Calculated properties

PBE0 gives pyrochlore calcium pyrotantalate a total spin moment per formula unit of 0.00 μB.